Computed values

Calculations on KPt2Au3 (P6/mmm) with DFT-r2SCAN yield a density of 13.73 g/cm³, an energy above competing phases of 102 meV/atom, a cohesive energy of 3.85 eV/atom and a states at Fermi level of 0.43 per eV per atom.
Calculations on LaBiHI2 (P-3m1) with DFT-r2SCAN yield a density of 5.94 g/cm³ and a cohesive energy of 3.40 eV/atom.
With DFT-r2SCAN, we obtain for OsIrCu2Zn4 (Amm2) a density of 12.29 g/cm³, a cohesive energy of 3.65 eV/atom and a states at Fermi level of 0.32 per eV per atom.
Calculations on CdSb2S3Br2 (P-3m1) with r2SCAN+rVV10 yield a density of 4.86 g/cm³, an energy above competing phases of 59 meV/atom and a cohesive energy of 2.93 eV/atom.
With DFT-r2SCAN, we obtain for alpha-CaAlF5 (C2/c) a density of 2.94 g/cm³, an energy above competing phases of 5 meV/atom and a cohesive energy of 5.46 eV/atom.
Calculations on K3AuO (Cmcm) with DFT-r2SCAN yield a density of 3.89 g/cm³ and a cohesive energy of 2.56 eV/atom.
Calculations on AuInSe2 (P-4m2) with r2SCAN+rVV10 yield a density of 7.17 g/cm³, an energy above competing phases of 116 meV/atom, a cohesive energy of 3.29 eV/atom and a states at Fermi level of 0.02 per eV per atom.
Calculations on LiMgCoH6 (P4/nmm) with DFT-r2SCAN yield a density of 2.48 g/cm³ and a cohesive energy of 2.79 eV/atom.
With r2SCAN+rVV10, we obtain for Cs2Ag3BH4 (P3) a density of 4.55 g/cm³, an energy above competing phases of 50 meV/atom, a cohesive energy of 2.90 eV/atom and a states at Fermi level of 0.15 per eV per atom.
Calculations on LaF3 (Pmmn) with DFT-r2SCAN yield a density of 6.42 g/cm³, an energy above competing phases of 95 meV/atom and a cohesive energy of 6.06 eV/atom. Measurements on LaF3 (P-3c1) find a density of 5.93 g/cm³ (single crystal, 335 K) and a cohesive energy of 6.13 eV per atom (heats of formation).
With rev-vdW-DF2, we obtain for NaNbOBr4 (P1) a density of 3.99 g/cm³ and an energy above competing phases of 26 meV/atom.
With DFT-r2SCAN, we obtain for ReCoOsIr7 (P4/nmm) a density of 21.17 g/cm³, an energy above competing phases of 11 meV/atom, a cohesive energy of 7.07 eV/atom and a states at Fermi level of 0.79 per eV per atom.
Calculations on K4CuO2I2 (Ibam) with r2SCAN+rVV10 yield a density of 3.25 g/cm³, an energy above competing phases of 63 meV/atom and a cohesive energy of 3.21 eV/atom.
With DFT-r2SCAN, we obtain for LuHf2TaO8 (P2) a density of 9.40 g/cm³, an energy above competing phases of 51 meV/atom and a cohesive energy of 7.59 eV/atom.
With DFT-r2SCAN, we obtain for NbMo2N2 (P63/mmc) (no spin) a density of 8.98 g/cm³, a cohesive energy of 6.17 eV/atom and a states at Fermi level of 0.45 per eV per atom.
With DFT-r2SCAN, we obtain for Au4Zn3Al5 (P-42m) a density of 8.53 g/cm³, an energy above competing phases of 24 meV/atom, a cohesive energy of 3.36 eV/atom and a states at Fermi level of 0.35 per eV per atom.